r2SCAN meta-GGA predicts that monoclinic titanium tantalum carbide TiTaC (C2/m) has an average atomic basin volume of titanium from Bader analysis of 10.2 Å^3, an average atomic basin volume of tantalum from Bader analysis of 18.0 Å^3 and an average atomic basin volume of carbon from Bader analysis of 11.9 Å^3.
DFT (PBEsol) gives Mg2SiO4 (Cmc21) (at 15 GPa) a wavenumber of the lowest-lying optical phonon at the Brillouin zone centre (negative if imaginary) of 110.5 cm⁻¹, an average electronic part of the relative permittivity of 3.258 and a n_avg (long-wavelength limit, mean over directions) of 1.805. When Mg2SiO4 (olivine) at ambient pressure is measured, the refractive index is 1.651 (at 589 nm, mean index).
r2SCAN meta-GGA predicts that tetragonal intermetallic TiPdCd (P4/nmm) has a real dielectric function ε1(633 nm) of -13 and a dielectric loss factor ε″ at 633 nm wavelength of 28.
r2SCAN meta-GGA gives orthorhombic Ge2 N3 Na1 (Cmc21) a single-crystal elastic constant C44 of 102 GPa, a single-crystal elastic constant C55 of 68.7 GPa and a single-crystal elastic constant C66 of 65.7 GPa.